* tetragonal NaAgZnSnS₄ (I-4): DFT (r2SCAN) unit cell volume 379.5 Å³, number of atoms in the cell 16
* D022 VAl₃: hybrid DFT (HSE06) unit cell volume 114.9 Å³, number of atoms in the cell 8
* rhombohedral GePbC₃ (R-3m): optB88-vdW unit cell volume (hexagonal axes, Z = 6) 424.4 Å³
* monoclinic cobalt gallium selenide CoGa₂Se₃ (P2₁/m): r2SCAN+rVV10 unit cell volume 290.6 Å³, number of formula units Z 2
* orthorhombic Ta-Nb-Mn compound TaNb₂Mn (Immm): HISS unit cell volume (Z = 2) 129.2 Å³, volume per atom 16.15 Å³
* hexagonal hafnium ruthenium aluminum carbide Hf₄RuAlC₂ (P-6m2): DFT-PBEsol unit cell volume 124.1 Å³, number of atoms in the cell 8, volume per atom 15.51 Å³
* Na2MgCoF6 (R3): hybrid DFT (HSE06) unit cell volume (hexagonal axes, Z = 3) 357.4 Å³, volume per atom 11.91 Å³
* Ga3In2Sb5 (Imm2): PET-MAD-S 1.6 (machine-learned potential) unit cell volume 625.1 Å³, number of formula units Z 2